With r²SCAN, we obtain for YP$_2$O$_6$F (space group C2/m) a calculated density of 3.26 g/cm3 and a cohesive energy E$_c$ of 5.79 eV per atom.
Calculations on Al$_2$PAs (space group P3m1) (+2.4% biaxial strain parallel to (0001)) with HSE06 yield a calculated E$_g$^dir of 2.314 eV.